Computed values

DFT (r2SCAN) predicts that ErCoSi2 in Cmcm, #63 has a C11 of 203 GPa, a C12 of 93.1 GPa, a C13 of 72.7 GPa, a C22 of 231 GPa, a C23 of 123 GPa and a C33 of 238 GPa.